wurtzite-derived MgGeN2 was studied in r2SCAN, where its fixed-lattice el-ph contribution to dE_g/dT at room temperature equals -0.43 meV/K, its electron-phonon zero-point renormalization of the band gap (fixed lattice) equals -279 meV and its electron-phonon renormalization of the band gap at room temperature (fixed lattice) equals -348 meV.

Within HSE06, the B-for-Ga or B-for-In substitution at the heterointerface of In0.5Ga0.5As on (001)-oriented InP (1.43×10¹⁴ cm⁻²) is found to have an energy change on moving the impurity from the main interface site to the In site in the bulk of InP of 0.11 eV, a ΔE vs. main interface site (In site, 3rd atomic layer of InP) of 0.00 eV, an impurity energy on the In sublattice in the first atomic plane of InP, referenced to the principal interfacial site of 0.00 eV and an energy change on moving the impurity from the main interface site to the Ga site in the bulk of In0.5Ga0.5As of 0.13 eV.

RaCl2·2H2O (#14) was studied in r2SCAN, where its average QTAIM atomic volume of Ra equals 29.2 Å3, its average QTAIM atomic volume of O equals 17.6 Å3, its average QTAIM atomic volume of H equals 2.1 Å3 and its average QTAIM atomic volume of Cl equals 32.7 Å3.

Cr1 La1 O4 (#14) was studied in r²SCAN+U, where its convex hull distance ΔE_hull equals 0.0 meV per atom and its mass per unit volume equals 5.14 g/cm³.